DFT results

When monoclinic Pb2SiGe3 [No. 8] is calculated with HSE06, the cell volume is 332.1 Å³ and the number of formula units Z is 2.
When tetragonal TiLiO2 [No. 141] is calculated with r2SCAN, the cell volume (16 atoms) is 137.9 Å³.
When LaGaSiN [P4/nmm] is calculated with PET-OMat-S (machine-learned potential), the cell volume is 145.1 Å³ and the number of atoms in the cell is 8.
When antiperovskite ZnCNi3 is calculated with PBEsol, the cell volume is 51.57 Å³ and the number of atoms in the cell is 5.